## MgTi8O16 (space group P1)
r2SCAN+U results
mean Bader basin volume (Mg): 4.3 Å³
mean Bader basin volume (Ti): 7.2 Å³
mean Bader basin volume (O): 13.0 Å³

## rhombohedral zinc indium antimonide (Zn3InSb3) (space group R-3)
r2SCAN+rVV10 results
mean Bader basin volume (Zn): 17.1 Å³
mean Bader basin volume (In): 22.8 Å³
mean Bader basin volume (Sb): 33.9 Å³

## orthorhombic Pd-Ag-Au compound Pd3AgAu2 (space group Cmmm)
DFT-r2SCAN results
mean Bader basin volume (Pd): 15.5 Å³
mean Bader basin volume (Ag): 15.2 Å³
mean Bader basin volume (Au): 17.4 Å³

## orthorhombic barium platinum silver oxide (Ba5PtAg2O) (space group Cmc21)
DFT-r2SCAN results
mean Bader basin volume (Ba): 33.9 Å³
mean Bader basin volume (Pt): 42.6 Å³
mean Bader basin volume (Ag): 49.7 Å³
mean Bader basin volume (O): 19.3 Å³

## monoclinic VSrHTeO6 (space group P21/c)
DFT-r2SCAN results
mean Bader basin volume (Sr): 17.1 Å³
mean Bader basin volume (V): 7.6 Å³
mean Bader basin volume (H): 1.6 Å³
mean Bader basin volume (Te): 17.9 Å³
mean Bader basin volume (O): 16.3 Å³

## orthorhombic potassium beryllium vanadium selenide (K2BeVSe4) (space group Fddd)
r2SCAN+rVV10 results
mean Bader basin volume (K): 22.3 Å³
mean Bader basin volume (Be): 2.3 Å³
mean Bader basin volume (V): 11.3 Å³
mean Bader basin volume (Se): 39.1 Å³

## Na2SrBe2F8 (space group R-3m)
DFT-r2SCAN results
mean Bader basin volume (Na): 8.5 Å³
mean Bader basin volume (Sr): 16.0 Å³
mean Bader basin volume (Be): 1.3 Å³
mean Bader basin volume (F): 14.1 Å³

## rhombohedral tin sulfide (Sn3S4) (space group R-3m)
r2SCAN+rVV10 results
mean Bader basin volume (Sn): 19.2 Å³
mean Bader basin volume (S): 26.7 Å³